First-principles data

CdNi3O4 [Pm-3n, cubic] by PET-OMAD-S (machine-learned potential) => volume of the unit cell 157.3 Å³, number of atoms in the cell 16
rutile tungsten(IV) oxide by GGA-PBEsol => unit cell volume (Z = 2) 65.90 Å³, volume per atom 10.98 Å³